Calculated properties

Compound & Space group & Theory & Average Hg Bader charge [e] & Average As Bader charge [e] \\
\hline
HgAs & R-3m, no. 166 & r²SCAN+rVV10 & 0.00 & 0.00 \\